Simulation summary

| Compound | Symmetry | Theory | Strongest infrared line wavenumber [1/cm] | I<sub>IR</sub> of the strongest band [km/mol] | Total infrared absorption intensity [km/mol] | Highest LO frequency of the IR-active modes [1/cm] |
|---|---|---|---|---|---|---|
| Rb2MnS2 | Ibam | r²SCAN+rVV10 and HSE06 | 255 | 356 | 903 | 319 |